{"compound": "orthorhombic Th4N4S3", "space_group": "Amm2", "method": "r2SCAN", "density [g cm⁻³]": 8.21, "E_compound − E_competing phases [meV/atom]": 93, "energy of cohesion [eV per atom]": 6.76}
{"compound": "cubic CaZr3ON3", "space_group": "Pm-3m", "method": "r2SCAN", "density [g cm⁻³]": 6.24, "energy of cohesion [eV per atom]": 6.49, "Fermi-level density of states [per eV per atom]": 0.254}
{"compound": "rhombohedral Rh4TcO8 (rhodium technetium oxide)", "space_group": "R-3m", "method": "r2SCAN", "density [g cm⁻³]": 6.93, "E_compound − E_competing phases [meV/atom]": 285, "energy of cohesion [eV per atom]": 4.71, "Fermi-level density of states [per eV per atom]": 0.45}
{"compound": "monoclinic SnPb6S3Te4", "space_group": "Cm", "method": "PBEsol", "density [g cm⁻³]": 7.681, "mean NN distance [angstrom]": 2.903, "cell parameter a [angstrom]": 7.709, "lattice parameter b [angstrom]": 30.53, "c-axis lattice parameter [angstrom]": 4.385, "angle between the a and c axes of the conventional cell [degrees]": 124.4}
{"compound": "a-Al18Si9B7.1Zr3.4O62.5", "method": "r2SCAN+rVV10", "remark": "a learned potential made the glass", "density [g cm⁻³]": 2.88}
{"compound": "amorphous germanium-antimony-selenium-sulfur (5 at.% Ge, 20 at.% Sb, 58 at.% Se and 17 at.% S)", "method": "r2SCAN+rVV10", "density [g cm⁻³]": 4.462, "mean bond distance [angstrom]": 2.480, "ΔE_f [eV per atom]": -0.084}
{"compound": "trigonal Mn-Pt-Co compound Mn2Pt5Co", "space_group": "P3m1", "method": "r2SCAN", "density [g cm⁻³]": 16.08, "mean NN distance [angstrom]": 2.643, "cell parameter a [angstrom]": 2.771, "c-axis lattice parameter [angstrom]": 17.76, "mean distance d_avg of the 12 nearest atoms from the Pt site [angstrom]": 2.790}
{"compound": "orthorhombic Sc4AsTe3", "space_group": "Cmmm", "method": "PBEsol", "density [g cm⁻³]": 5.67, "E_compound − E_competing phases [meV/atom]": 48, "Fermi-level density of states [per eV per atom]": 0.53}
{"compound": "CsCuPTe2Se", "space_group": "P21/c", "method": "r2SCAN", "density [g cm⁻³]": 4.63, "E_compound − E_competing phases [meV/atom]": 29, "energy of cohesion [eV per atom]": 3.00}
{"compound": "CuMgCrTe3", "space_group": "P-6c2", "method": "r2SCAN+rVV10", "density [g cm⁻³]": 5.92, "energy of cohesion [eV per atom]": 3.33}
{"compound": "amorphous In72Zn28 oxide", "method": "r2SCAN+rVV10", "remark": "a learned potential made the glass", "density [g cm⁻³]": 6.61}
{"compound": "Hf3CuGa3", "space_group": "Cmcm", "method": "r2SCAN", "density [g cm⁻³]": 11.04, "E_compound − E_competing phases [meV/atom]": 73, "energy of cohesion [eV per atom]": 4.97, "Fermi-level density of states [per eV per atom]": 0.51}
{"compound": "amorphous germanium-antimony-tellurium-selenium (28 at.% Ge, 14 at.% Sb, 34 at.% Te and 24 at.% Se)", "method": "r2SCAN+rVV10", "remark": "a learned potential made the glass", "density [g cm⁻³]": 5.24}
{"compound": "rhombohedral CsScSe2 (cesium scandium selenide)", "space_group": "R-3m", "method": "r2SCAN", "density [g cm⁻³]": 4.743, "mean NN distance [angstrom]": 2.957, "cell parameter a [angstrom]": 4.049, "c-axis lattice parameter [angstrom]": 24.84, "mean distance d_avg of the 6 nearest atoms from the Sc site [angstrom]": 2.758}
{"compound": "amorphous germanium-arsenic-sulfur (9 at.% Ge, 19 at.% As and 72 at.% S)", "method": "r2SCAN+rVV10", "remark": "a learned potential made the glass", "density [g cm⁻³]": 2.71}
{"compound": "orthorhombic Zn6SSe2Te3", "space_group": "Aem2", "method": "HSE06", "density [g cm⁻³]": 5.255, "mean NN distance [angstrom]": 2.488, "cell parameter a [angstrom]": 12.50, "lattice parameter b [angstrom]": 8.330, "c-axis lattice parameter [angstrom]": 11.72}
{"compound": "orthorhombic La2GaTe (lanthanum gallium telluride)", "space_group": "Cmcm", "method": "r2SCAN", "density [g cm⁻³]": 6.244, "mean NN distance [angstrom]": 3.121, "cell parameter a [angstrom]": 4.658, "lattice parameter b [angstrom]": 24.48, "c-axis lattice parameter [angstrom]": 4.431, "mean distance d_avg of the 9 nearest atoms from the Ga site [angstrom]": 3.190}
{"compound": "orthorhombic ZnGa2SiN4", "space_group": "Pmm2", "method": "r2SCAN", "density [g cm⁻³]": 5.505, "mean NN distance [angstrom]": 1.819, "cell parameter a [angstrom]": 3.101, "lattice parameter b [angstrom]": 6.351, "c-axis lattice parameter [angstrom]": 4.425, "mean distance d_avg of the 4 nearest atoms from the Si site [angstrom]": 1.781}
{"compound": "Rb4RhSCl12", "space_group": "P4/mmm", "method": "r2SCAN+rVV10", "density [g cm⁻³]": 3.20}
{"compound": "rhombohedral Pt4Te3Se", "space_group": "R3m", "method": "r2SCAN+D4", "density [g cm⁻³]": 11.61, "E_compound − E_competing phases [meV/atom]": 31, "Fermi-level density of states [per eV per atom]": 0.47}
{"compound": "LiCoNi4Ga2", "space_group": "R-3m", "method": "PBEsol", "density [g cm⁻³]": 8.25, "E_compound − E_competing phases [meV/atom]": 67, "Fermi-level density of states [per eV per atom]": 1.29}
{"compound": "monoclinic Tb-Er-Tm compound Tb2ErTm3", "space_group": "C2/c", "method": "r2SCAN", "density [g cm⁻³]": 8.84}
{"compound": "orthorhombic potassium aluminate (KAlO2)", "space_group": "Pna2_1", "method": "r2SCAN+rVV10", "density [g cm⁻³]": 2.84, "E_compound − E_competing phases [meV/atom]": 9, "energy of cohesion [eV per atom]": 5.43}
{"compound": "rhombohedral Ca-Ag-Au-Zn compound CaAgAu2Zn4", "space_group": "R-3m", "method": "r2SCAN", "density [g cm⁻³]": 9.12}